Calculated properties

| Formula | Symmetry | Method | Net magnetic moment [μB/formula unit] |
|---|---|---|---|
| orthorhombic MgZnSi2P4 | #17 | DFT-r2SCAN | 0.00 |
| tetragonal MnCrO2 | #122 | r2SCAN+U | 0.00 |
| orthorhombic Li2CaC4 | #62 | DFT-r2SCAN | 0.00 |
| CrB-type SrGe | Cmcm | DFT-PBE | 0.00 |
| hexagonal LaMn6Sn4Ge2 | #191 | DFT-r2SCAN | 22.01 |
| AgBaCuO4 | C2/m | DFT-r2SCAN | 0.00 |
| tetragonal SrAu3Ge | #107 | DFT-r2SCAN | 0.00 |
| rhombohedral Hg2Sn3S8 | #166 | r2SCAN+rVV10 | 0.00 |